Calculated properties

orthorhombic cesium cyanide (Pmmn) | MACE-MPA-0 (machine-learned potential) | unit cell volume (Z = 2) 188.6 Å³
orthorhombic PbCdK2 (Cmcm) | r2SCAN+rVV10 | unit cell volume (16 atoms) 600.5 Å³
tetragonal CoMnZrSi2 (I-4m2) | r²SCAN | unit cell volume (10 atoms) 143.7 Å³
trigonal CoCu2 (P-3m1) | r²SCAN (remark: doubtful) | unit cell volume 68.67 Å³ | number of atoms in the cell 6 | volume per atom 11.45 Å³
Cu3Au-type SnPt3 | PW91 | unit cell volume (4 atoms) 67.07 Å³
monoclinic GaRu2P (P21) | r²SCAN | unit cell volume 109.5 Å³ | number of formula units Z 2
RuSe2 (Pa-3) | optB88-vdW | unit cell volume 218.5 Å³ | number of atoms in the cell 12
trigonal Sn2Ba (P-3m1) | r²SCAN | unit cell volume 108.5 Å³ | number of formula units Z 1 | volume per atom 36.17 Å³
HfPd2NiGe2 (P-4m2) | GGA-PBEsol | unit cell volume 95.22 Å³ | number of atoms in the cell 6
germanium-I | Tersoff (force field) | unit cell volume (8 atoms) 181.0 Å³
hexagonal K4Na2PBi (P-6m2) | PET-OMat-S (machine-learned potential) | unit cell volume (8 atoms) 289.0 Å³
rhombohedral PtLa2Se (R-3m) | r2SCAN+SOC | unit cell volume (hexagonal axes) 344.0 Å³ | number of atoms in the cell 12